Calculated properties

- Ge2SbTe2 in R3m, temperature: 300, bands: hse06, carriers: electrons, doping: 19: r2SCAN's bands fitted to HSE06's (with spin-orbit coupling) band gap of the bands used, in HSE06 with spin-orbit coupling 0.16 eV
- Na2BeSi2O6 in Fdd2: hybrid DFT (HSE06) theoretical least direct gap 6.73 eV, theoretical band gap with spin-orbit coupling 6.73 eV
- HfZrSe4 in C2/c: r2SCAN+rVV10 barrier to sliding 0.25 meV/Å², barrier to sliding, at the harder gap if there are two 0.25 meV/Å²
- EuRu2As2 in I4/mmm: r2SCAN+U mean spins with what they induce (Eu) 6.99 μB
- Hf2CoIrBi2 in Pm: DFT (r2SCAN) electrons per atom (filled shells, Hf 5d) 3.0, band centre from the valence band top (filled shells, Hf 5d) -2.33 eV, electrons per atom (filled shells, Co 3d) 8.1, band centre from the valence band top (filled shells, Co 3d) -1.39 eV, electrons per atom (filled shells, Ir 5d) 8.1, band centre from the valence band top (filled shells, Ir 5d) -2.93 eV
- LaBiO4 in C2/c, conduction-band electrons: r2SCAN+SOC Seebeck coefficient at 300 K (doping 1e+18 per cm³) -390 μV/K, Seebeck coefficient at 300 K (doping 1e+19 per cm³) -201 μV/K, Seebeck coefficient at 300 K (doping 1e+20 per cm³) -65 μV/K
- Pnma IrSi(011) on Pnma GeS(100): r2SCAN+rVV10 (remark: this method failed a lab check: work of separation) work of separation 1.14 J/m²
- Y2MgFe in P4/mmm: r2SCAN+SOC orbital moments (spins along c, Y) -0.002 μB, orbital moments (spins along c, Fe) 0.054 μB, orbital moments (spins along a, Y) -0.003 μB, orbital moments (spins along a, Fe) 0.057 μB
- Sc2TiAl in Fm-3m: DFT-PBEsol lowest optical phonon at the zone centre (negative if imaginary) 170.3 cm⁻¹
- Mg2AgGe2 in P4/mbm: DFT (r2SCAN) field gradient Vzz (Ge) -2.43 ×10²¹ V/m², field gradient's asymmetry (Ge) 0.11, quadrupole coupling size (Ge) 11.5 MHz, highest NQR line (Ge) 1.91 MHz
- Sc3InHfN5 in R3m: DFT (r2SCAN) density 7.10 g/cm³, energy above competing phases 84 meV/atom, cohesive energy 6.17 eV/atom, states at Fermi level 0.09 per eV per atom
- AgScZrS4 in Imma: DFT (r2SCAN) (remark: without LO-TO splitting) highest zone-center phonon 362 cm-1